First-principles data

Crystal	Symmetry	System	Theory	Remark	Result	experimental value
monoclinic Al₂Sr₃P₄	C2/c	at 300 K	r2SCAN	-	κL 2.6 W/(m K); monoisotopic lattice thermal conductivity 2.6 W/(m K); phonon thermal conductivity for a grain size of 100 nm 1.6 W/(m K); lattice thermal diffusivity αL 1.7 mm²/s; constant-volume volumetric heat capacity ρc_v 1.50 MJ/(m³ K); heat-capacity-weighted relative anharmonic linewidth (% of phonon frequency) 1.7	-
orthorhombic Ta₃S₂	Aem2	at 600 K	r2SCAN	metallic, and in good metals electrons carry most of the heat; the lattice part leaves out scattering by electrons, so may be too high	κL 6.2 W/(m K); monoisotopic lattice thermal conductivity 6.2 W/(m K); phonon thermal conductivity for a grain size of 100 nm 3.9 W/(m K); lattice thermal diffusivity αL 2.8 mm²/s; constant-volume volumetric heat capacity ρc_v 2.20 MJ/(m³ K); heat-capacity-weighted relative anharmonic linewidth (% of phonon frequency) 0.75	-
cubic Sn₂Co₂₁B₆	Fm3̄m	at 600 K	r2SCAN	metallic, and in good metals electrons carry most of the heat; the lattice part leaves out scattering by electrons, so may be too high	κL 2.8 W/(m K); monoisotopic lattice thermal conductivity 2.8 W/(m K); phonon thermal conductivity for a grain size of 100 nm 2.3 W/(m K); lattice thermal diffusivity αL 0.69 mm²/s; constant-volume volumetric heat capacity ρc_v 3.96 MJ/(m³ K); heat-capacity-weighted relative anharmonic linewidth (% of phonon frequency) 2.8	-
beta-lead(II) oxide	-	at 300 K	r2SCAN+rVV10	-	κL 3.9 W/(m K); monoisotopic lattice thermal conductivity 3.9 W/(m K); phonon thermal conductivity for a grain size of 100 nm 2.9 W/(m K); lattice thermal diffusivity αL 2.1 mm²/s; constant-volume volumetric heat capacity ρc_v 1.91 MJ/(m³ K); heat-capacity-weighted relative anharmonic linewidth (% of phonon frequency) 3.9	PbO (phase not stated): thermal conductivity 2.8 W/(m K) (298 K)
monoclinic PtSiSb	P2₁/c	at 300 K	r2SCAN	-	lattice contribution to the thermal conductivity parallel to a 19 W/(m K); lattice contribution to the b-axis thermal conductivity 25 W/(m K); κ_lat (c axis) 22 W/(m K)	-
ZnMn3O7	R-3	at 600 K	r2SCAN+U	-	lattice contribution to the thermal conductivity parallel to a 15 W/(m K); lattice contribution to the b-axis thermal conductivity 15 W/(m K); κ_lat (c axis) 4.9 W/(m K)	-
trigonal Y₂SiCl₂	P3̄m1	at 600 K	r2SCAN+rVV10	-	κL 3.7 W/(m K); monoisotopic lattice thermal conductivity 3.7 W/(m K); phonon thermal conductivity for a grain size of 100 nm 2.9 W/(m K); lattice thermal diffusivity αL 2.3 mm²/s; constant-volume volumetric heat capacity ρc_v 1.56 MJ/(m³ K); heat-capacity-weighted relative anharmonic linewidth (% of phonon frequency) 2.6	-
tetragonal WMnZnO₆	P4₂nm	at 600 K	r2SCAN+U	-	κL 3.7 W/(m K); monoisotopic lattice thermal conductivity 3.7 W/(m K); phonon thermal conductivity for a grain size of 100 nm 3.0 W/(m K); lattice thermal diffusivity αL 1.0 mm²/s; constant-volume volumetric heat capacity ρc_v 3.66 MJ/(m³ K); heat-capacity-weighted relative anharmonic linewidth (% of phonon frequency) 5.0	-
monoclinic LiGeTaO₅	P2₁/c	at 600 K	r2SCAN	-	κL 3.3 W/(m K); monoisotopic lattice thermal conductivity 3.3 W/(m K); phonon thermal conductivity for a grain size of 100 nm 2.8 W/(m K); lattice thermal diffusivity αL 1.1 mm²/s; constant-volume volumetric heat capacity ρc_v 3.00 MJ/(m³ K); heat-capacity-weighted relative anharmonic linewidth (% of phonon frequency) 7.6	-
MgGaRhO4	P4122	at 300 K	r2SCAN	-	κL 32 W/(m K); monoisotopic lattice thermal conductivity 32 W/(m K); phonon thermal conductivity for a grain size of 100 nm 11 W/(m K); lattice thermal diffusivity αL 11 mm²/s; constant-volume volumetric heat capacity ρc_v 2.82 MJ/(m³ K); heat-capacity-weighted relative anharmonic linewidth (% of phonon frequency) 0.88	-
InMoO4	Cmmm	at 300 K	r2SCAN+U	-	lattice contribution to the thermal conductivity parallel to a 14 W/(m K); lattice contribution to the b-axis thermal conductivity 9.4 W/(m K); κ_lat (c axis) 28 W/(m K)	-
rhombohedral CoMg₃Cl₈	R3̄m	at 600 K	r2SCAN+U+rVV10	-	lattice contribution to the thermal conductivity parallel to a 3.3 W/(m K); lattice contribution to the b-axis thermal conductivity 3.3 W/(m K); κ_lat (c axis) 0.67 W/(m K)	-
NiNb2O6	P321	at 600 K	r2SCAN+U	-	lattice contribution to the thermal conductivity parallel to a 2.5 W/(m K); lattice contribution to the b-axis thermal conductivity 2.5 W/(m K); κ_lat (c axis) 2.9 W/(m K)	-
trigonal Ir₂EuP₂	P3₂21	at 600 K	r2SCAN	-	κL 2.7 W/(m K); monoisotopic lattice thermal conductivity 2.7 W/(m K); phonon thermal conductivity for a grain size of 100 nm 2.0 W/(m K); lattice thermal diffusivity αL 1.2 mm²/s; constant-volume volumetric heat capacity ρc_v 2.20 MJ/(m³ K); heat-capacity-weighted relative anharmonic linewidth (% of phonon frequency) 1.3	-
monoclinic NdP₅	P2₁/m	at 600 K	r2SCAN	-	κL 3.1 W/(m K); monoisotopic lattice thermal conductivity 3.1 W/(m K); phonon thermal conductivity for a grain size of 100 nm 2.2 W/(m K); lattice thermal diffusivity αL 1.7 mm²/s; constant-volume volumetric heat capacity ρc_v 1.84 MJ/(m³ K); heat-capacity-weighted relative anharmonic linewidth (% of phonon frequency) 2.4	-
KNaNdTaO5	P4/nmm	at 300 K	r2SCAN	-	κL 2.8 W/(m K); monoisotopic lattice thermal conductivity 2.8 W/(m K); phonon thermal conductivity for a grain size of 100 nm 2.1 W/(m K); lattice thermal diffusivity αL 1.2 mm²/s; constant-volume volumetric heat capacity ρc_v 2.22 MJ/(m³ K); heat-capacity-weighted relative anharmonic linewidth (% of phonon frequency) 3.9	-
orthorhombic ZrY₂O₅	Pnma	at 600 K	r2SCAN	-	lattice contribution to the thermal conductivity parallel to a 3.2 W/(m K); lattice contribution to the b-axis thermal conductivity 4.1 W/(m K); κ_lat (c axis) 3.6 W/(m K)	-
AuSbO3	C2/m	at 300 K	r2SCAN	-	lattice contribution to the thermal conductivity parallel to a 15 W/(m K); lattice contribution to the b-axis thermal conductivity 11 W/(m K); κ_lat (c axis) 18 W/(m K)	-
tetragonal Mn₂BaP₂	I4/mmm	at 600 K	r2SCAN	-	lattice contribution to the thermal conductivity parallel to a 3.1 W/(m K); lattice contribution to the b-axis thermal conductivity 3.1 W/(m K); κ_lat (c axis) 1.6 W/(m K)	-
hexagonal ordered BaAgAs₀.₅P₀.₅	P6̄m2	at 600 K	r2SCAN+rVV10	-	κL 1.5 W/(m K); monoisotopic lattice thermal conductivity 1.5 W/(m K); phonon thermal conductivity for a grain size of 100 nm 1.2 W/(m K); lattice thermal diffusivity αL 0.95 mm²/s; constant-volume volumetric heat capacity ρc_v 1.55 MJ/(m³ K); heat-capacity-weighted relative anharmonic linewidth (% of phonon frequency) 3.7	-
orthorhombic iron germanium sulfide	Pnma	at 300 K	r2SCAN	-	κL 2.3 W/(m K); monoisotopic lattice thermal conductivity 2.4 W/(m K); phonon thermal conductivity for a grain size of 100 nm 1.8 W/(m K); lattice thermal diffusivity αL 1.2 mm²/s; constant-volume volumetric heat capacity ρc_v 2.01 MJ/(m³ K); heat-capacity-weighted relative anharmonic linewidth (% of phonon frequency) 2.8	-
monoclinic PdSiS₃	C2/m	at 300 K	r2SCAN+rVV10	-	κL 19 W/(m K); monoisotopic lattice thermal conductivity 20 W/(m K); phonon thermal conductivity for a grain size of 100 nm 11 W/(m K); lattice thermal diffusivity αL 11 mm²/s; constant-volume volumetric heat capacity ρc_v 1.69 MJ/(m³ K); heat-capacity-weighted relative anharmonic linewidth (% of phonon frequency) 0.60	-
Ga2Se2S	I41md	at 600 K	r2SCAN+rVV10	-	lattice contribution to the thermal conductivity parallel to a 1.3 W/(m K); lattice contribution to the b-axis thermal conductivity 1.3 W/(m K); κ_lat (c axis) 1.0 W/(m K)	-
orthorhombic TaAgS₃	Cmcm	at 300 K	r2SCAN	-	lattice contribution to the thermal conductivity parallel to a 5.5 W/(m K); lattice contribution to the b-axis thermal conductivity 1.3 W/(m K); κ_lat (c axis) 6.2 W/(m K)	-
Ca2Bi2Se5	P-3m1	at 300 K	r2SCAN+rVV10	-	κL 2.4 W/(m K); monoisotopic lattice thermal conductivity 2.4 W/(m K); phonon thermal conductivity for a grain size of 100 nm 1.7 W/(m K); lattice thermal diffusivity αL 1.7 mm²/s; constant-volume volumetric heat capacity ρc_v 1.44 MJ/(m³ K); heat-capacity-weighted relative anharmonic linewidth (% of phonon frequency) 1.9	-
hexagonal CrBeNd₃S₇	P6₃	at 600 K	r2SCAN	-	κL 1.4 W/(m K); monoisotopic lattice thermal conductivity 1.4 W/(m K); phonon thermal conductivity for a grain size of 100 nm 1.1 W/(m K); lattice thermal diffusivity αL 0.73 mm²/s; constant-volume volumetric heat capacity ρc_v 1.87 MJ/(m³ K); heat-capacity-weighted relative anharmonic linewidth (% of phonon frequency) 3.4	-
orthorhombic BaBe₂B₂O₆	Fddd	at 300 K	r2SCAN	-	κL 4.3 W/(m K); monoisotopic lattice thermal conductivity 4.3 W/(m K); phonon thermal conductivity for a grain size of 100 nm 3.6 W/(m K); lattice thermal diffusivity αL 2.0 mm²/s; constant-volume volumetric heat capacity ρc_v 2.19 MJ/(m³ K); heat-capacity-weighted relative anharmonic linewidth (% of phonon frequency) 2.2	-
tetragonal MgBaAsF	P4/nmm	at 300 K	r2SCAN	-	κL 5.2 W/(m K); monoisotopic lattice thermal conductivity 5.3 W/(m K); phonon thermal conductivity for a grain size of 100 nm 3.5 W/(m K); lattice thermal diffusivity αL 3.1 mm²/s; constant-volume volumetric heat capacity ρc_v 1.67 MJ/(m³ K); heat-capacity-weighted relative anharmonic linewidth (% of phonon frequency) 1.5	-
CuAl2-type NiTa₂	I4/mcm	at 600 K	r2SCAN	metallic, and in good metals electrons carry most of the heat; by r2SCAN, their part is 18 W/(m K) at 300 K; the lattice part leaves out scattering by electrons, so may be too high	lattice contribution to the thermal conductivity parallel to a 8.0 W/(m K); lattice contribution to the b-axis thermal conductivity 8.0 W/(m K); κ_lat (c axis) 12 W/(m K)	-
NaInGe2O6	C2/c	at 300 K	r2SCAN	-	lattice contribution to the thermal conductivity parallel to a 2.9 W/(m K); lattice contribution to the b-axis thermal conductivity 2.8 W/(m K); κ_lat (c axis) 4.7 W/(m K)	-
KIn(SeO3)2	Pnma	at 300 K	r2SCAN	-	lattice contribution to the thermal conductivity parallel to a 1.3 W/(m K); lattice contribution to the b-axis thermal conductivity 2.5 W/(m K); κ_lat (c axis) 1.2 W/(m K)	-
GdSI	Pmmn	at 600 K	r2SCAN+rVV10	-	lattice contribution to the b-axis thermal conductivity 1.2 W/(m K)	-